Computed values

Q: What does DFT-r2SCAN give for CeAgPa2O8 (F222, No. 22)?
A: The magnetization M is 0.00 μ_B/atom.

Task: estimate the BEEF-vdW result for WRu8 (I4/mmm).
Answer: near-Fermi-level density of states (DOS, window half-width ≈ 0.2 eV) 1.169 states/eV per atom

Q: What does DFT-r2SCAN give for VCrPd4 (P4/mmm, No. 123)?
A: The number of 3d electrons per vanadium atom in filled states is 3.8, the band center ε_3d − EF of occupied V states is -1.89 eV, the number of 3d electrons per chromium atom in filled states is 4.9, the band center ε_3d − EF of occupied Cr states is -2.04 eV, the number of 4d electrons per palladium atom in filled states is 9.3 and the band center ε_4d − EF of occupied Pd states is -3.29 eV.

Task: estimate the DFT-r2SCAN result for Y2In3Ge3 (Pmmm, No. 47).
Answer: single-crystal elastic constant C44 29.3 GPa, single-crystal elastic constant C55 24.4 GPa and single-crystal elastic constant C66 28.2 GPa

Task: estimate the DFT-PBEsol result for Ca3Ga2O6 (I4/mmm, No. 139).
Answer: ΔEf -2.54 eV/atom

Task: estimate the DFT-r2SCAN result for CaSc2HfS6 (R3, No. 146).
Answer: static relative permittivity 19.7

Task: estimate the r²SCAN+rVV10 result for K2Ag3Br8 (C2/m, No. 12).
Answer: Ag 4d PDOS at EF (states/eV/Ag atom) 0.55 and Br 4p PDOS at EF (states/eV/Br atom) 0.56

Q: What does r²SCAN+rVV10 give for Ba4PS2 (Cmcm, No. 63)?
A: The average Bader volume of Ba is 31.6 Å3, the average Bader volume of P is 46.7 Å3 and the average Bader volume of S is 36.7 Å3.

Task: estimate the DFT-r2SCAN result for Ta4GaAlC2 (P-6m2).
Answer: modulus of rigidity 126 GPa and Young modulus 316 GPa

Q: What does DFT-HSE06 give for Fr2MnBr6 (Fm-3m, No. 225)?
A: The computed Eg (direct) is 1.33 eV and the bandgap calculated with spin–orbit coupling (SOC) is 1.23 eV.

Q: What does DFT-r2SCAN give for Zr5Al2Sb (I4/mcm)?
A: The ⟨ε2^inter⟩ (800–2500 nm) is 35.

Q: What does MACE-MPA-0 (machine-learned potential) give for SrAgBi (I41md, No. 109)?
A: The lowest Γ-point phonon frequency excluding acoustic modes (imaginary reported as negative) is 29.95 1/cm.

Q: What does DFT-r2SCAN give for rock-salt PbSe (Fm-3m, No. 225)?
A: The hole Fröhlich polaron binding energy is 9 meV and the Fröhlich binding energy for electrons is 10 meV.

Task: estimate the r²SCAN+U result for TiV3O8 (P1, No. 1).
Answer: vibrational free energy at 50 K 75 meV per atom, vibrational free energy at 100 K 74 meV per atom, vibrational free energy at 200 K 68 meV per atom, vibrational free energy at 298 K 55 meV per atom, vibrational free energy at 600 K -20 meV per atom and vibrational free energy at 1000 K -173 meV per atom

Task: estimate the DFT-r2SCAN result for CoNiFe6 (Cmmm, No. 65) (+2.25% [010]/[100] shear strain).
Answer: near-Fermi-level density of states (DOS, window half-width ≈ 0.2 eV) 0.593 states/eV per atom, spin polarization ratio near the Fermi energy -55.90 %, maximum local spin moment 2.855 μB, ΔE vs. the undeformed cell 2.205 meV per atom and shearing stress 2.713 GPa

Q: What does DFT-r2SCAN give for hexagonal ZrPt3?
A: The Zr 4d PDOS at EF (states/eV/Zr atom) is 0.072 and the Pt 5d PDOS at EF (states/eV/Pt atom) is 0.068.